Q: What does r2SCAN+rVV10 give for Sc5Si3 (0001) deposited on hexagonal ZnS (0001)A [4H polytype]?
A: The smallest cross-interface atomic separation is 2.49 Å and the interfacial dipole is -2.85 eV.

Task: estimate the r2SCAN+rVV10 result for P6/mmm YbSi2(10-11) on C2/m Ni3Sn4(100).
Answer: smallest cross-interface atomic separation 2.23 Å and Φ(film) − Φ(substrate) 0.00 eV

Task: estimate the r2SCAN+rVV10 result for CuPN2 (100) deposited on Na3Sb (0001).
Answer: smallest cross-interface atomic separation 2.29 Å

Task: estimate the r2SCAN+rVV10 result for TiSi (001) deposited on WS2 (0001).
Answer: smallest cross-interface atomic separation 2.65 Å and interfacial dipole -0.41 eV

Q: What does r2SCAN+rVV10 give for Ni3Sn4 (100) deposited on cubic ZnS (100)?
A: The smallest cross-interface atomic separation is 2.15 Å.

Task: estimate the r2SCAN+rVV10 result for La2BiO2 (101) deposited on Cs2O (0001).
Answer: smallest cross-interface atomic separation 2.21 Å and interfacial dipole 1.15 eV

Task: estimate the r2SCAN+rVV10 result for ZrTe2 (0001) deposited on AlGa3N4 (010) [wurtzite (11-20)].
Answer: smallest cross-interface atomic separation 3.04 Å and interfacial dipole -0.205 eV

Q: What does r2SCAN+rVV10 give for CuS2 (100) deposited on K2MgH4 (001)?
A: The smallest cross-interface atomic separation is 3.15 Å and the interfacial dipole is 1.52 eV.

Task: estimate the r2SCAN+rVV10 result for Pm-3m TmMg(100) on C2/c NdB3O6(10-1).
Answer: smallest cross-interface atomic separation 2.21 Å and interfacial dipole 0.63 eV

Task: estimate the r2SCAN+rVV10 result for Mg (0001) deposited on AlN (0001)A.
Answer: smallest cross-interface atomic separation 1.97 Å and interfacial dipole -1.02 eV

Q: What does r2SCAN+rVV10 give for Ti4O5 (100) deposited on PbSe (100)?
A: The smallest cross-interface atomic separation is 2.49 Å.

Task: estimate the r2SCAN+rVV10 result for Co2Si (001) deposited on CsBr (110).
Answer: smallest cross-interface atomic separation 2.54 Å and interfacial dipole 2.03 eV

Task: estimate the r2SCAN+rVV10 result for LaZn5 (10-10) deposited on Co2Al9 (101).
Answer: smallest cross-interface atomic separation 2.40 Å

Task: estimate the r2SCAN+rVV10 result for ZrSi2 (010) deposited on MgSiN2 (010).
Answer: smallest cross-interface atomic separation 2.11 Å

Task: estimate the r2SCAN+rVV10 result for Al (110) deposited on InPO4 (112).
Answer: smallest cross-interface atomic separation 1.78 Å and interfacial dipole -1.12 eV

Q: What does r2SCAN+rVV10 give for IrO2 (110) deposited on SmSF (001)?
A: The smallest cross-interface atomic separation is 2.31 Å and the interfacial dipole is 0.0392 eV.

Q: What does r2SCAN+rVV10 give for Pd13Te3 (110) deposited on KPrS2 (10-14)?
A: The smallest cross-interface atomic separation is 2.39 Å and the interfacial dipole is 1.62 eV.

Q: What does r2SCAN+rVV10 give for Hf3Ge2 (110) deposited on AlSb (110)?
A: The smallest cross-interface atomic separation is 2.48 Å and the interfacial dipole is 0.00974 eV.

Q: What does r2SCAN+rVV10 give for Cu3NbS4 (100) deposited on SrTiO3 (100)?
A: The smallest cross-interface atomic separation is 1.82 Å.

Q: What does r2SCAN+rVV10 give for Sr (10-11) deposited on AlInP2 (100) [zincblende (110)]?
A: The smallest cross-interface atomic separation is 2.88 Å and the interfacial dipole is -2.41 eV.

Q: What does r2SCAN+rVV10 give for Nb (110) deposited on Y2GeO5 (20-1)?
A: The smallest cross-interface atomic separation is 2.00 Å and the interfacial dipole is 1.40 eV.

Task: estimate the r2SCAN+rVV10 result for RuO2 (100) deposited on KBiS2 (10-14).
Answer: smallest cross-interface atomic separation 2.20 Å and interfacial dipole 1.55 eV

Task: estimate the r2SCAN+rVV10 result for I4/mmm MoSi2(001) on P-4m2 InGaSb2(001) [zincblende (100)].
Answer: smallest cross-interface atomic separation 2.58 Å and interfacial dipole 0.18 eV

Task: estimate the r2SCAN+rVV10 result for TaS2 (0001) deposited on CaMoO4 (101).
Answer: smallest cross-interface atomic separation 2.83 Å and interfacial dipole 0.146 eV